DFT results

Compound  Symmetry  System  Theory  Minimum optical phonon frequency ω_min at the Γ point (imaginary modes negative) [cm^-1]
ThCr2Si2-type LaCo₂P₂  -  at 4 GPa  DFT-PBEsol  129.9
monoclinic ordered Zr₀.₅Ti₀.₅Te₂  P2/m  -3% axial strain in the [001] direction  DFT (LDA)  86.19